First-principles data

According to r²SCAN+D3(BJ), In2SSn (I-42d) has a volume of the unit cell (Z = 4) of 489.0 Å³ and a volume per atom of 30.56 Å³.

According to HISS, CoZn5 (R32) has a conventional cell volume (hexagonal axes) of 235.3 Å³ and a number of formula units Z of 3.

At the HISS level, c-BN shows a cell volume V (8 atoms) of 45.98 Å³.

At the PBEsol+D3(BJ) level, InLaOSe2 (P4/nmm) shows a unit cell volume of 218.6 Å³ and a number of formula units Z of 2.

At the optB86b-vdW level, ordered PdSe0.5S1.5 (Cc) shows a cell volume of 493.2 Å³ and a number of atoms in the cell of 24.

At the r²SCAN+rVV10 level, inverse perovskite InLa3N shows a unit cell volume (5 atoms) of 134.3 Å³.

According to r²SCAN+U, CaO10V4 (Pmm2) has a cell volume V of 194.2 Å³, a number of formula units Z of 1 and a volume per atom of 12.95 Å³.

According to DFT-r2SCAN, GdPdSi (P-6m2) has a conventional cell volume of 59.52 Å³ and a number of atoms in the cell of 3.